DFT results

Task: estimate the r2SCAN+rVV10 result for Fd-3m C(110) on top of Cc Cu2GeS3(010).
Answer: shortest interfacial contact distance 1.83 angstrom

Task: estimate the DFT (r2SCAN) result for RbInH2 (No. 62).
Answer: Rb 4p electron count per atom (filled states) 6.0, centre of gravity of the occupied Rb 4p states with respect to the top of the valence band -12.13 eV, In 5s electron count per atom (filled states) 1.1, centre of gravity of the occupied In 5s states with respect to the top of the valence band -6.06 eV, In 5p electron count per atom (filled states) 2.3 and centre of gravity of the occupied In 5p states with respect to the top of the valence band -2.42 eV

Task: estimate the DFT (r2SCAN) result for ScPdSi (Pnma).
Answer: heat of formation -1.01 eV/atom

Q: What does DFT (r2SCAN) give for Ba2Sn8Sb (P-1)?
A: The Sb 5s electron count per atom (filled states) is 1.8, the Sb 5s-band center vs. E_F (occupied states) is -9.10 eV, the Sb 5p electron count per atom (filled states) is 3.4 and the Sb 5p-band center vs. E_F (occupied states) is -2.75 eV.

Task: estimate the DFT (r2SCAN) result for Sr3Pt2Ge2 (No. 71).
Answer: DOS at E_F 0.66 per eV per atom

Q: What does r2SCAN shifted to the HSE06 gap give for CePaN2Te (No. 107)?
A: The refractive index in the long-wavelength limit is 3.00, the electronic part of the relative permittivity (ε_el) is 8.98, the long-wavelength birefringence is 0.082, the optical anisotropy Δn (589 nm) is 0.606 and the lowest photon energy with direct absorption coefficient α_dir ≥ 1 μm⁻¹ is 1.77 eV.

Task: estimate the DFT (r2SCAN) result for La2OSeF2 (No. 176) (absolute temperature 300 K).
Answer: phonon frequency at which cumulative κ_lat reaches 50% of the total 54 1/cm and phonon frequency at which cumulative κ_lat reaches 90% of the total 128 1/cm

Task: estimate the DFT (r2SCAN) result for Cr2FeNi9 (No. 123).
Answer: width of the hyperbolic region 0.00 eV and average interband contribution to Im(ε) in the 800–2500 nm range 52

Task: estimate the DFT (r2SCAN) result for MnCoB (No. 69).
Answer: modulus of rigidity (G) 143 GPa and Young's modulus 346 GPa

Q: What does r2SCAN+rVV10 give for 1L ZrS2 in contact with Au(110)?
A: The energy per unit area to separate the interface into unrelaxed slabs is 0.804 J m⁻², the height of the monolayer above the substrate surface is 2.349 angstrom and the work function Φ of the contact is 5.002 eV.

Task: estimate the PBEsol0 result for In2GaAlSb3As (P1) (-2% biaxial strain in the (001) plane).
Answer: volume per atom 28.6 Å3/atom

Task: estimate the DFT (r2SCAN) result for 151Eu Mössbauer spectroscopy of EuCoOS (No. 186).
Answer: isomeric shift of Eu referred to EuF3 -7.6 mm/s